Computed values

Within r2SCAN meta-GGA, Fe4NiIrSi2 (space group P-4m2) is found to have an E above hull of 31 meV/atom, an E_coh of 5.30 eV/atom, a density of states at the Fermi level of 0.33 per eV per atom, a bare electronic specific heat coefficient γ of 6.24 mJ/(mol K²), a crystal density of 9.42 g/cm^3 and a formation energy per atom including spin-orbit coupling of -0.324 eV/atom.
Within r2SCAN meta-GGA, MgPt₃B (space group R3̄m, rhombohedral) is found to have an E above hull of 24 meV/atom, an E_coh of 5.60 eV/atom, a density of states at the Fermi level of 0.19 per eV per atom, a bare electronic specific heat coefficient γ of 2.20 mJ/(mol K²), a crystal density of 14.08 g/cm^3 and a formation energy per atom including spin-orbit coupling of -0.575 eV/atom.
Within r2SCAN meta-GGA, MoNi₂ (space group P6/mmm, hexagonal) is found to have a wavenumber of the lowest-lying optical phonon at the Brillouin zone centre (negative if imaginary) of 94.74 cm^-1, a mean coefficient of linear thermal expansion at T = 300 K of 8.532 ppm/°C, a linear thermal expansivity normal to the c-axis at 300 K of 9.040 ppm/°C, a linear thermal expansion coefficient parallel to the c axis at 300 K of 7.518 ppm/°C, a Grüneisen coefficient at a temperature of 300 K of 2.017 and a Cp (300 K) of 71.52 J/(mol K).
BiSn₃Se₆ (space group P2₁/m, monoclinic) was studied in r2SCAN+rVV10, where its E above hull equals 69 meV/atom, its E_coh equals 3.30 eV/atom, its density of states at the Fermi level equals 0.17 per eV per atom, its bare electronic specific heat coefficient γ equals 4.0 mJ/(mol K²), its crystal density equals 6.27 g/cm^3 and its formation energy per atom including spin-orbit coupling equals -0.362 eV/atom.
Mg₂Ir₂Al (space group Immm, orthorhombic) was studied in r2SCAN meta-GGA, where its E above hull equals 115 meV/atom, its E_coh equals 4.81 eV/atom, its density of states at the Fermi level equals 0.34 per eV per atom, its bare electronic specific heat coefficient γ equals 4.00 mJ/(mol K²), its crystal density equals 9.10 g/cm^3 and its formation energy per atom including spin-orbit coupling equals -0.546 eV/atom.
LiNiP (space group Pnma, orthorhombic) was studied in r2SCAN meta-GGA, where its E above hull equals 0.0 meV/atom, its E_coh equals 3.92 eV/atom, its density of states at the Fermi level equals 0.45 per eV per atom, its bare electronic specific heat coefficient γ equals 3.21 mJ/(mol K²) and its crystal density equals 4.36 g/cm^3.
TiV2O6 (space group Cm) was studied in r2SCAN+U, where its entropy of lattice vibrations at 50 K equals 4.5 J/(mol K), its entropy of lattice vibrations at 100 K equals 25.2 J/(mol K), its entropy of lattice vibrations at 200 K equals 85.5 J/(mol K), its entropy of lattice vibrations at 298 K equals 142.2 J/(mol K), its entropy of lattice vibrations at 600 K equals 272.7 J/(mol K) and its entropy of lattice vibrations at 1000 K equals 380.7 J/(mol K).
Within PBEsol+DMFT, HfRh (space group Cmcm) is found to have a Sommerfeld coefficient γ of 2.696 mJ/(mol K²). In experiments on HfRh (phase not stated), the Sommerfeld coefficient is 2.5 mJ/(mol K²) (annealed 2 h at 1300 °C, low-temperature specific heat).
Co₇Ag (space group Fm3̄m, cubic) (lattice parameters set to Co₇Cu values) was studied in PBEsol+DMFT, where its Sommerfeld coefficient γ equals 166.40 mJ/(mol K²).
Within r2SCAN+rVV10, InOBr (space group Pmmn, orthorhombic) is found to have an entropy of lattice vibrations at 50 K of 13.5 J/(mol K), an entropy of lattice vibrations at 100 K of 34.5 J/(mol K), an entropy of lattice vibrations at 200 K of 68.4 J/(mol K), an entropy of lattice vibrations at 298 K of 93.0 J/(mol K), an entropy of lattice vibrations at 600 K of 141.6 J/(mol K) and an entropy of lattice vibrations at 1000 K of 178.8 J/(mol K).
NiAg₇ (space group Fm3̄m, cubic) was studied in PBEsol+DMFT, where its Sommerfeld coefficient γ equals 8.168 mJ/(mol K²).
Within r2SCAN meta-GGA, ScCo₂RuC (space group P4/mmm, tetragonal) is found to have an E above hull of 55 meV/atom, an E_coh of 5.72 eV/atom, a density of states at the Fermi level of 0.35 per eV per atom, a bare electronic specific heat coefficient γ of 4.15 mJ/(mol K²) and a crystal density of 7.72 g/cm^3.
MgCo₃MnO₈ (space group C2, monoclinic) was studied in r2SCAN+U, where its isochoric heat capacity C_V at T = 50 K equals 14 J/(mol K), its isochoric heat capacity C_V at T = 100 K equals 53 J/(mol K), its isochoric heat capacity C_V at T = 200 K equals 153 J/(mol K), its isochoric heat capacity C_V at T = 298 K equals 221 J/(mol K), its isochoric heat capacity C_V at T = 600 K equals 292 J/(mol K) and its isochoric heat capacity C_V at T = 1000 K equals 312 J/(mol K).
Within r2SCAN meta-GGA, 211 MAX phase V₂AlC is found to have a constant-pressure heat capacity at 300 K of 78.0 J/(mol K), a heat capacity per unit mass at 300 K of 0.554 J/(g K) and an electronic specific heat C_el of 1.6 J/(mol K).
Within r2SCAN+rVV10, SrTa₃Se₆ (space group P6₃/mcm, hexagonal) is found to have an E above hull of 0.0 meV/atom, an E_coh of 5.55 eV/atom, a density of states at the Fermi level of 0.37 per eV per atom, a bare electronic specific heat coefficient γ of 8.8 mJ/(mol K²), a crystal density of 7.49 g/cm^3 and a formation energy per atom including spin-orbit coupling of -1.228 eV/atom.
Zr₂PdAs₂ (space group P6₃/mmc, hexagonal) was studied in r2SCAN meta-GGA, where its E above hull equals 78 meV/atom, its E_coh equals 5.32 eV/atom, its density of states at the Fermi level equals 0.15 per eV per atom, its bare electronic specific heat coefficient γ equals 1.75 mJ/(mol K²) and its crystal density equals 7.71 g/cm^3.